Simulation summary

At the r2SCAN+rVV10 level, triclinic C16H20CoN14 (space group #2) shows an electrons per atom (filled shells, H 1s) of 0.6 and a band centre from the valence band top (filled shells, H 1s) of -6.75 eV.

According to r2SCAN+rVV10 with HSE06 band edges, a nitrogen-on-selenium substitution (NSe) in tetragonal Mg2HgZnSe4 (space group #121) (in the growth environment that most promotes this defect) has a formation energy with Fermi level in mid gap of 3.19 eV.

At the r2SCAN+rVV10 level, InAl2BiSb2 (space group I-4m2) shows a density of 5.41 g/cm³, an energy above competing phases of 39 meV/atom and a cohesive energy of 3.18 eV/atom.

According to r2SCAN, from the Fermi surface, trigonal Pt2Ga2Al (space group #156) has a mean plasma frequency of 5.56 eV.

According to r2SCAN+rVV10 with HSE06 band edges, hexagonal NiSb(10-11) on top of orthorhombic LaAsTe(001) (remark: this method failed a lab check: a barrier's change between two metals on one substrate) has an electron barrier of 0.20 eV.

According to r2SCAN+rVV10, orthorhombic GdScO3(001)/matlockite-type CaHBr(001) has a work of separation of 0.21 J/m², a shortest distance across of 2.42 Å and an interface dipole of -0.29 eV.

At the r2SCAN+rVV10 with HSE06 band edges level, hydrogen at an interstitial site (H_i) in trigonal SrMg2Sb2 (space group #164) shows a transition level above valence band (+1/-1) of 0.48 eV and a transition level below conduction band (+1/-1) of 1.02 eV.

According to SCAN+rVV10, tetragonal Nb5Mn4Rh (space group #123) has a density of states within about 0.2 eV of the Fermi level of 0.651 states/eV per atom.

At the DFT (r2SCAN) level, the tetragonal Ca4In2N (103) surface (space group #141) (outermost layer Ca2In, subsurface Ca2InN) shows a tensile surface stress averaged over directions of 0.5 N/m.

At the hybrid DFT (HSE06) level, the (100) surface of Bi14Mo5O36 (space group C2) (ending in O over Bi, from the bulk band edges) shows a surface ionization energy of 6.9 eV.

At the derived from HSE06, and from the study of doping limits (r2SCAN, against HSE06's band edges) level, tetragonal AgMg2AlTe4 (space group #121) shows a span between the two doping limits of 1.17 eV.

According to mBEEF, trigonal In3N2P (space group #156) has a density of states within about 0.4 eV of the Fermi level of 0.063 states/eV per atom.

At the hybrid DFT (HSE06) level, tetragonal ErPdAs2 (space group #129) (lattice parameters set to UPdAs2 values) shows a calculated band gap of 0.0 eV.

According to SevenNet-l3i5 (machine-learned potential), RbKHgSb (space group P-6m2) has a bulk modulus of 15 GPa.

At the DFT-LDA level, rock salt GaN (space group #225) shows an energy relative to the wurtzite structure of 354.1 meV/atom.

According to DFT (r2SCAN), triclinic FePd8Au3 (space group #2) has a states at the Fermi level per eV per atom of its element (Fe 3d) of 0.51, a states at the Fermi level per eV per atom of its element (Pd 4d) of 0.58 and a states at the Fermi level per eV per atom of its element (Au 5d) of 0.17.

According to DFT (r2SCAN), tetragonal Na3PO4 has a highest phonon frequency of 1112 cm-1, a highest longitudinal phonon frequency at gamma of 1112 cm-1, a mean phonon frequency of 391 cm-1, a Debye temperature of the mean phonon frequency of 749 K, a widest phonon gap of 338 cm-1 and a zero point energy of 72.6 meV/atom.

At the PET-OMat-S (machine-learned potential) level, cubic ZrFeIrIn (space group #216) (lattice parameters set to TiFeIrIn values) shows a lowest optical phonon at the zone centre (negative if imaginary) of 192.1 cm⁻¹.

At the hybrid DFT (HSE06) level, rock salt LiF shows a calculated least direct gap of 11.67 eV. As measured, it has a band gap of 13.7 eV (rock salt, mostly low-temperature values).

At the DFT (r2SCAN) level, tetragonal BaZn6Al2 (space group #123) shows a calculated band gap of 0.0 eV.

According to DFT (r2SCAN), hexagonal UCoAl4 (space group #189) has a plasma frequency of 1.55 eV, a rms Fermi velocity of 1.67 ×10⁵ m/s, a resistivity times mean free path of 38.6 ×10⁻¹⁶ Ω m², a lowest plasma frequency of 1.41 eV, a highest plasma frequency of 1.82 eV and a resistivity times mean free path along best axis of 28.2 ×10⁻¹⁶ Ω m².

At the r2SCAN with HSE06 band edges level, a beryllium-on-boron substitution (BeB) in tetragonal B2CS (space group #122) (in the growth environment that most promotes this defect) shows a formation energy with Fermi level at valence band top (charge 0) of 2.95 eV and a formation energy with Fermi level at valence band top (charge -1) of 3.02 eV.

At the r2SCAN+rVV10 level, P-6m2 NbN(10-10) on R3m GeTe(11-20) (remark: this method failed a lab check: work of separation) shows a work of separation of 0.70 J/m².

According to DFT (r2SCAN), monoclinic Ba2PtAu (space group #11) has a mean Bader basin volume (Ba) of 28.3 Å³, a mean Bader basin volume (Pt) of 35.1 Å³ and a mean Bader basin volume (Au) of 34.2 Å³.

According to r2SCAN+rVV10, hexagonal CaIn2Sb2 (space group #194) has a states at Fermi level with spin-orbit coupling of 0.04 per eV per atom.

At the hybrid DFT (HSE06) level, the (010) surface of NbO2 (space group P21/c) (ending in O over O and Nb, from the bulk band edges) shows a surface ionization energy of 5.6 eV.

According to r2SCAN+rVV10, ZrV4Se10 (space group P-3m1) has a formation energy of -1.0 eV/atom.

At the DFT (r2SCAN) level, Cu3Nb2O8 (space group P-1) (at 600 K) shows a lattice thermal conductivity of 3.7 W/(m K), an isotopically pure lattice thermal conductivity of 3.8 W/(m K), a lattice thermal conductivity in 100 nm grains of 3.1 W/(m K), a lattice thermal diffusivity of 1.1 mm²/s, an isochoric heat capacity of 3.34 MJ/(m³ K) and a heat capacity weighted anharmonic linewidth percent of frequency of 5.2.

According to r2SCAN+rVV10, Fd-3m LaRu2(110) on P6/mmm Li3N(10-10) has a shortest distance across of 1.97 Å and an interface dipole of 2.31 eV.

According to r2SCAN+rVV10, hole self-trapping in tetragonal Mg2HgCdSe4 (space group #121) (remark: no self-trapped carrier was found) has a trapping energy of 0.00 eV.

At the r2SCAN with HSE06 band edges level, an oxygen vacancy defect (VO) in monoclinic ZnZrNb2O8 (space group #3) (Wyck. 2e, frac. coords [0.28, 0.8, 0.81]) (remark: further charges may be stable) shows a transition level above valence band (+2/+1) of 3.59 eV, a transition level below conduction band (+2/+1) of 1.26 eV, a transition level above valence band (+1/0) of 3.72 eV and a transition level below conduction band (+1/0) of 1.14 eV.

According to PET-OMat-S (machine-learned potential), tetragonal MoAgNi2 (space group #139) has an elastic constant C44 of 94.70 GPa and a Poisson's ratio (Hill average) of 0.399.